DFT results

DFT-r2SCAN gives Ti4ZnAl11 [P4mm] a bulk modulus of 115 GPa.

DFT-r2SCAN predicts that Er2Cr2C3 [C2/m] has a bulk modulus of 162 GPa.

MACE-MPA-0 (machine-learned potential) predicts that Ba2Zn2SiIn [P-6m2] has a bulk modulus of 33 GPa.

DFT-r2SCAN gives Ni3AlSi [C2/m] a bulk modulus of 201 GPa.

DFT-r2SCAN gives Sc3RhAl3Si2 [P-62m] a bulk modulus of 118 GPa.

DFT-PBEsol predicts that ordered InP0.5As0.25Sb0.25 [P3m1] has a bulk modulus of 56 GPa.

DFT-PBEsol gives Be3ZnS3Te [R3m] a bulk modulus of 80 GPa.

DFT-r2SCAN predicts that Sc2CoNi2 [Immm] has a bulk modulus of 120 GPa.

MACE-MPA-0 (machine-learned potential) gives Ag2Au2SnSb [P4mm] a bulk modulus of 73 GPa.

DFT-r2SCAN gives DyRu3B2 [P6/mmm] a bulk modulus of 239 GPa.

DFT-r2SCAN gives Sc6IrPd5 [Cmmm] a bulk modulus of 129 GPa.

PET-OMat-S (machine-learned potential) gives La4Pt [P2/m] a bulk modulus of 28 GPa.

r²SCAN+U gives Li3Ni2SbO6 [C2/m] a bulk modulus of 122 GPa.

DFT-r2SCAN gives Hf3ZrBN3 [R3m] a bulk modulus of 242 GPa.

DFT-r2SCAN gives Sr3MgO [Pm-3m] a bulk modulus of 34 GPa.

DFT-r2SCAN predicts that Nb2C (niobium subcarbide) [P-3m1] has a bulk modulus of 231 GPa.

DFT-r2SCAN gives Tm2Ni2In [Cmmm] a bulk modulus of 90 GPa.

r²SCAN+rVV10 gives C9H16O5S [P21] a bulk modulus of 15 GPa.

r²SCAN+U gives AgCr3O8 [C2/m] a bulk modulus of 53 GPa.

DFT-r2SCAN gives SrAlSiN3 [P21] a bulk modulus of 172 GPa.

DFT-r2SCAN gives ScAgZnSn [Pmmm] a bulk modulus of 83 GPa.

DFT-r2SCAN predicts that Hf4Ga2CN [P-3m1] has a bulk modulus of 159 GPa.

DFT-r2SCAN gives ScIn3S6 [R3] a bulk modulus of 84 GPa.

DFT-r2SCAN predicts that GdRu4Sn6 [I-42m] has a bulk modulus of 130 GPa.